Crystal; Space group; Functional; Result
K2InScS4; P-3m1; PET-MAD-S 1.6 (machine-learned potential); "cell volume 188.0 Å³; number of formula units Z 1"
AlCd2; Cmmm; r²SCAN; "unit cell volume 242.7 Å³; number of formula units Z 4"
Co7Mn2Mg3; R-3m; r²SCAN; "conventional cell volume (hexagonal axes) 491.0 Å³; number of atoms in the cell 36; volume per atom 13.64 Å³"
Al4GaPAs4; Imm2; r2SCAN+D3(BJ)-ATM+SOC; "unit cell volume (20 atoms) 442.3 Å³; volume per atom 22.12 Å³"